Cs6AuI2Br3 [C2/m] by r²SCAN+rVV10 -> Cs 5p orbital occupancy per atom 6.0, barycentre of the filled part of the Cs 5p band referenced to the valence band edge E$_v$ -7.29 eV, Au 5d orbital occupancy per atom 10, barycentre of the filled part of the Au 5d band referenced to the valence band edge E$_v$ -0.94 eV, I 5p orbital occupancy per atom 5.7, barycentre of the filled part of the I 5p band referenced to the valence band edge E$_v$ -0.79 eV
orthorhombic FeNiB [#62] by r2SCAN -> calculated bandgap energy 0.0 eV
tetragonal ZnV$_2$O$_4$ [#88], vanadium 2p3/2 core state by r²SCAN+U -> BE relative to the VBM 514.59 eV
cubic MnNiRuSi [#216] by r2SCAN -> 450 nm reflectance 45 %, 550 nm reflectance 50 %, 633 nm reflectance 50 %, 650 nm reflectance 49 %
tetragonal Rh$_4$Zn$_3$Ge [#123] by r2SCAN -> ρ × λ (worst axis) 13.1 ×10⁻¹⁶ Ω m²
Pd3Si2 [R-3m], -2.4% biaxial strain in the (0001) plane by TM (remark: doubtful) -> ΔE vs. the undeformed cell 16.35 meV per atom
orthorhombic NiPdCu$_2$ [#59] by r2SCAN -> abs(C$_Q$) for Pd 44.4 MHz, highest pure quadrupole resonance frequency of palladium 12.8 MHz, V$_{zz}$(Cu) 0.58 ×10²¹ V/m², asymmetry parameter η of the Cu EFG tensor 0.14, abs(C$_Q$) for Cu 3.07 MHz, highest pure quadrupole resonance frequency of copper 1.54 MHz
monoclinic Na$_2$MgSi$_5$O$_{12}$ [#13], Li$_{Mg}$ by HSE06 -> E(−1/0) - E$_{VBM}$ 1.33 eV, E$_{CBM}$ - E(−1/0) 5.67 eV